[r2SCAN with spin–orbit coupling] Cd3O2S (space group #9) (remark: The undoped crystal's own electrons and holes change the coefficient by 10 μV/K or more up to 10¹⁹ per cm³ at 600 K and up to 10²⁰ at 900 K, and the second set's often at heavier doping and lower temperature too. Those values, of which some even have their sign reversed, hang on the gap, and on giving electrons and holes the same relaxation time. r2SCAN usually makes a gap too narrow. HSE06 gives these bands a gap of 1.14 eV): undoped Seebeck coefficient (third, 300 K) = -651 μV/K, undoped Seebeck coefficient (third, 600 K) = -322 μV/K, undoped Seebeck coefficient (third, 900 K) = -220 μV/K
[HSE06 with spin–orbit coupling] orthorhombic inverse perovskite Sr3SiO: undoped Seebeck coefficient (a, 600 K) = 66 μV/K, undoped Seebeck coefficient (a, 900 K) = 24 μV/K, undoped Seebeck coefficient (b, 600 K) = -121 μV/K, undoped Seebeck coefficient (b, 900 K) = -61 μV/K, undoped Seebeck coefficient (c, 600 K) = 89 μV/K, undoped Seebeck coefficient (c, 900 K) = 36 μV/K
[r2SCAN with spin–orbit coupling] YAuGe (space group #186) (remark: The undoped crystal's own electrons and holes change the coefficient by 10 μV/K or more up to 10²⁰ per cm³ at 300 K, up to 10²⁰ at 600 K and up to 10²⁰ at 900 K, and the second set's often at heavier doping and lower temperature too. Those values, of which some even have their sign reversed, hang on the overlap, and on giving electrons and holes the same relaxation time. r2SCAN can close a real gap. HSE06 gives these bands no gap): undoped Seebeck coefficient (300 K) = -28 μV/K, undoped Seebeck coefficient (600 K) = -17 μV/K, undoped Seebeck coefficient (900 K) = -5 μV/K
[HSE06 with spin–orbit coupling] Be2Sn2As3P (space group C2): undoped Seebeck coefficient (600 K) = -18 μV/K, undoped Seebeck coefficient (900 K) = -1 μV/K
[HSE06 with spin–orbit coupling] BaCa2Sb2 (space group #164): undoped Seebeck coefficient (a, 900 K) = -677 μV/K, undoped Seebeck coefficient (c, 900 K) = -205 μV/K
[HSE06 with spin–orbit coupling] La5GaTe8 (space group #82): undoped Seebeck coefficient (a, 900 K) = 54 μV/K, undoped Seebeck coefficient (c, 900 K) = -812 μV/K
[r2SCAN with spin–orbit coupling] SrIn (space group #43) (remark: The undoped crystal's own electrons and holes change the coefficient by 10 μV/K or more up to 10²⁰ per cm³ at 300 K, up to 10²¹ at 600 K and up to 10²¹ at 900 K, and the second set's often at heavier doping and lower temperature too. Those values, of which some even have their sign reversed, hang on the overlap, and on giving electrons and holes the same relaxation time. r2SCAN can close a real gap. HSE06 gives these bands no gap): undoped Seebeck coefficient (300 K) = -39 μV/K, undoped Seebeck coefficient (600 K) = -65 μV/K, undoped Seebeck coefficient (900 K) = -70 μV/K
[HSE06 with spin–orbit coupling] Ag2In2SiSe6 (space group #9): undoped Seebeck coefficient (900 K) = -648 μV/K
[HSE06 with spin–orbit coupling] YCuMgTe3 (space group #11): undoped Seebeck coefficient (best conducting, 600 K) = 266 μV/K, undoped Seebeck coefficient (best conducting, 900 K) = 162 μV/K, undoped Seebeck coefficient (second, 600 K) = -659 μV/K, undoped Seebeck coefficient (second, 900 K) = -487 μV/K, undoped Seebeck coefficient (third, 600 K) = 248 μV/K, undoped Seebeck coefficient (third, 900 K) = 143 μV/K
[HSE06 with spin–orbit coupling] Mg3Hg2Se5 (space group #119): undoped Seebeck coefficient (900 K) = -527 μV/K
[HSE06 with spin–orbit coupling] Ge5Te4Se (space group #12): undoped Seebeck coefficient (600 K) = 146 μV/K
[HSE06 with spin–orbit coupling] Zr2TiNi4Sb4 (space group #121): undoped Seebeck coefficient (a, 600 K) = 258 μV/K, undoped Seebeck coefficient (a, 900 K) = 112 μV/K, undoped Seebeck coefficient (c, 600 K) = -715 μV/K, undoped Seebeck coefficient (c, 900 K) = -456 μV/K